Calculated properties

- Ge11Si (space group R3), neutral Ge vacancy (site 3 of 7), 48-atom cell: AM05 calculated electronic gap between occupied and empty levels 0.000 eV
- monoclinic Ga8P3As5 (space group P2, No. 3), neutral As self-interstitial (As_i), supercell size: 32 atoms: GGA-PBEsol (remark: doubtful: the moment doesn't fit the electron count, so bands are partly filled on this k-mesh) calculated electronic gap between occupied and empty levels 0.000 eV, calculated width of the largest electronic gap close to E_F 0.214 eV
- monoclinic InGa5As5Sb (space group Pm, No. 6), neutral As self-interstitial (As_i), supercell size: 24 atoms: r²SCAN calculated electronic gap between occupied and empty levels 0.000 eV
- monoclinic In5Ga3As5Sb3 (space group Cm, No. 8): vdW-DF-cx calculated electronic gap between occupied and empty levels 0.000 eV
- chalcopyrite zinc tin diarsenide, Fe substituting for Sn (FeSn), 1 out of 10: GGA-PBEsol (remark: doubtful: the moment doesn't fit the electron count, so bands are partly filled on this k-mesh) calculated electronic gap between occupied and empty levels 0.000 eV
- orthorhombic strontium zinc antimonide (Sr2ZnSb2) (space group Ibam, No. 72), Sn substituting for Sb (SnSb), 1 out of 12: HSE calculated electronic gap between occupied and empty levels 0.000 eV
- rhombohedral yttrium scandium aluminum nitride (YSc4Al3N8) (space group R3m, No. 160), As substituting for N (AsN) (site 7 of 8), doped with 12.5% arsenic: GGA-PBEsol calculated electronic gap between occupied and empty levels 0.000 eV
- triclinic Pb8S5Se3 (space group P1, No. 1), Sb substituting for Pb (SbPb) (site 3 of 8), 1 out of 16: HSE calculated electronic gap between occupied and empty levels 0.000 eV
- rhombohedral lithium lanthanum iron oxide (LiLa2FeO6) (space group R-3, No. 148), Bi substituting for Li (BiLi), 1 out of 4: DD-PBE0 (remark: not the ground state) calculated electronic gap between occupied and empty levels 1.626 eV, total spin magnetic moment of the cell 14 Bohr magnetons, largest atomic spin magnetic moment 3.296 Bohr magnetons